According to r2SCAN+U, the (0 0 1) facet of lutetium tungsten oxide (LuWO₄) in P2/c, monoclinic (terminated by a half-occupied layer of O over a half-occupied layer of O and O) has a surface formation energy of 1.2 J m⁻².